DFT results

[LDA] MoSi2-type Ti2Pd (I4/mmm): cell volume (Z = 2) = 90.67 Å³
[r2SCAN+SOC] ScPt6Cu (P4/mmm): unit cell volume = 120.6 Å³, number of atoms in the cell = 8, volume per atom = 15.07 Å³
[r²SCAN] LiAlO2 (R3m): volume of the unit cell (hexagonal axes, Z = 3) = 106.5 Å³
[SCAN] chalcopyrite CdGeAs2 (I-42d): unit cell volume (Z = 4) = 403.0 Å³, volume per atom = 25.19 Å³